First-principles data

With r2SCAN+U, we obtain for Fe4 Mn1 O8 Ra1 (P31c, No. 159) a unit cell volume of 358.1 Å³, a number of formula units Z of 2 and a volume per atom of 12.79 Å³.